First-principles data

compound, symmetry, system, functional, remark, result, experimental value
F4InSb, "P21/c, #14", -, r2SCAN+rVV10, -, nearest-neighbour Sb–F distance 1.95 Å; nearest-neighbour In–F distance 2.42 Å, -
InNa3O8P2 (111) surface, "C2/m, #12", "outermost layer a half-occupied layer of Na, subsurface O", r2SCAN, -, calculated surface gap 3.77 eV, -
AlGa17Zn11, "Cm, #8", -, r2SCAN, -, average Bader charge of Zn -0.01 e; average Bader charge of Ga -0.04 e; average Bader charge of Al 0.91 e, -
vanadium (V), "Im-3m, #229", -, r2SCAN, -, DOS near E_F (about ±0.2 eV) 1.702 states/eV per atom; average electron speed at the Fermi level 4.092 10⁵ m/s, -
Ge2Li2S3, "C2/m, #12", -, r2SCAN, -, median optical transition energy 3.723 eV, -
Os2Ru, "Cmcm, #63", -, r2SCAN, -, E_form -0.01 eV atom⁻¹, -
Al4In9La11, "Cmmm, #65", -, r2SCAN, -, density of electronic states at ε_F 0.56 per eV per atom, -
BMg (01-12) surface, "R-3m, #166", "outermost layer Mg, subsurface B", r2SCAN, -, surface energy 1.59 J/m^2, -
Au2Rh2Zn3, "R-3m, #166", -, r2SCAN, -, "absorption cross section per particle volume (C_abs/V) for a small sphere immersed in water, 400 to 700 nm 17 μm²/μm³; absorption cross section per particle volume (C_abs/V) for a small sphere immersed in water, 700 to 1350 nm 5.0 μm²/μm³", -
AgTe, Pnma, -, r2SCAN+rVV10, -, E_form -0.05 eV atom⁻¹, -
HgAs2, P21/c, -, r2SCAN+rVV10, -, mercury 5d occupation number per atom 9.9; occupied Hg 5d band centre relative to the VBM -7.24 eV; arsenic 4s occupation number per atom 1.8; occupied As 4s band centre relative to the VBM -10.96 eV; arsenic 4p occupation number per atom 3.6; occupied As 4p band centre relative to the VBM -3.36 eV, -
K2S3U, "C2/m, #12", -, r2SCAN+rVV10, -, bulk modulus 39 GPa, -
As2BaPd4, "Cmmm, #65", -, r2SCAN, -, calculated E_g 0.00 eV, -
wurtzite manganese(II) oxide, "P63mc, #186", -, r2SCAN+U, -, bulk modulus 118 GPa, "MnO (rocksalt (B1), Fm-3m): bulk modulus = 144 GPa (Murnaghan fit, K' = 3.3, static compression)"
lithium orthoniobate (Li3NbO4), "P2/c, #13", "Li-site vacancy, 2f site at (0.5, 0.87, 0.25), at the chemical potential limit giving the lowest defect formation energy", r2SCAN with HSE06 band edges, further charges may be stable, ΔE_f(q = +1) with the Fermi energy at the VBM 1.37 eV; ΔE_f(q = 0) with the Fermi energy at the VBM 2.03 eV; ΔE_f(q = -1) with the Fermi energy at the VBM 3.09 eV, -
sodalite-type B3C3Sr, -, -, r2SCAN, -, D_calc 4.48 g/cm^3; decomposition energy (negative if stable) 391 meV/atom; cohesive energy per atom 6.14 eV atom⁻¹; total DOS at the Fermi energy 0.13 per eV per atom, -
CoGeNi2, "I4/mmm, #139", -, r2SCAN, -, Fermi-level DOS projected onto Ni 3d orbitals (per eV per Ni atom) 0.63; Fermi-level DOS projected onto Co 3d orbitals (per eV per Co atom) 1.28; Fermi-level DOS projected onto Ge 4s orbitals (per eV per Ge atom) 0.041; Fermi-level DOS projected onto Ge 4p orbitals (per eV per Ge atom) 0.18, -
Cd3BeS4, I-42m, -, r2SCAN, -, mean Cd Bader volume 20.1 Å3; mean Be Bader volume 2.1 Å3; mean S Bader volume 28.5 Å3, -
GaMgPd2Zn, "P21/m, #11", -, r2SCAN, -, density of electronic states at ε_F 0.25 per eV per atom, -
CsAlBP2O8(OH), P21/c, -, r2SCAN, -, DOS effective mass m_d* of the conduction band 0.64 mₑ; conduction-band effective DOS at 300 K 1.3e+19 cm^-3; CB1–CB2 separation 0.77 eV; hole effective mass m_h* 11 mₑ; valence band DOS mass 15 mₑ; N_v at 300 K 1.5e+21 cm^-3, -
ZrAu3, I4/mmm, -, r2SCAN, -, volume 18.3 Å3/atom, -
Rb2LiGaAs2, Ibam, -, r2SCAN+rVV10, -, elastic tensor component C11 58.9 GPa; elastic tensor component C12 16.5 GPa; elastic tensor component C13 4.3 GPa; elastic tensor component C22 38.7 GPa; elastic tensor component C23 14.8 GPa; elastic tensor component C33 66.8 GPa, -
cubic MgAl2O4(100)/orthorhombic FeSe2(101) interface, -, -, r2SCAN+rVV10, -, shortest interfacial contact distance 2.00 Å, -
AsCo2PZr4, "Pm, #6", -, r2SCAN, -, elastic tensor component C46 6.5 GPa, -
PtSbSr (0001) surface, "P-6m2, #187", "outermost layer a half-occupied layer of Sr, subsurface PtSb", r2SCAN+rVV10, -, WF 1.82 eV, -
orthorhombic distrontium silicide, "Pnma, #62", hole carriers, r2SCAN+SOC, "The undoped crystal's own electrons and holes change the coefficient by 10 μV/K or more up to 10¹⁸ per cm³ at 600 K and up to 10¹⁹ at 900 K, and the second set's often at heavier doping and lower temperature too. Those values, of which some even have their sign reversed, hang on the gap, and on giving electrons and holes the same relaxation time. r2SCAN usually makes a gap too narrow", Seebeck coefficient at 900 K and a carrier concentration of 1e+18 cm⁻³ -189 uV/K; Seebeck coefficient at 900 K and a carrier concentration of 1e+19 cm⁻³ 320 uV/K; Seebeck coefficient at 900 K and a carrier concentration of 1e+20 cm⁻³ 326 uV/K; Seebeck coefficient at 900 K and a carrier concentration of 1e+21 cm⁻³ 152 uV/K, -
AsBiSb2Sc4, "P2/m, #10", at 0.5 GPa, SOGGA, -, DOS near E_F (about ±0.2 eV) 0.194 states/eV per atom, -
MoO6V3, "R32, #155", -, r2SCAN+rVV10, -, rigidity modulus 84 GPa; E 224 GPa, -
Mg3Pt12Sc, "P4/mmm, #123", -, r2SCAN, -, maximum ρλ over the transport axes 11.7 ×10⁻¹⁶ Ω m², -
La2O2Se, P-3m1, at 2 GPa, PBEsol, -, lowest optical phonon frequency at Γ (imaginary shown as negative) 107.4 cm-1; direction-averaged lattice contribution to the thermal conductivity at 300 K 12.96 W m⁻¹ K⁻¹; lattice thermal conductivity κ_⊥ (normal to c) at 300 K 13.63 W m⁻¹ K⁻¹; c-axis lattice thermal conductivity at 300 K 11.62 W m⁻¹ K⁻¹; lattice thermal conductivity (κ_xx + κ_yy + κ_zz)/3 at 300 K with one isotope per element 13.26 W m⁻¹ K⁻¹, -
O6RbTe2Y, "Pnma, #62", -, r2SCAN shifted to the HSE06 gap, -, RI (long-wavelength limit) 1.86; optical permittivity ε_opt 3.45; 589 nm refractive index 1.90; long-wavelength birefringence 0.099; birefringence (λ = 589 nm) 0.112; Abbe number (ν_d) 29, -
Cd2MgSe4Zn, "I-4, #82", -, r2SCANh, -, volume 26.5 Å3/atom, -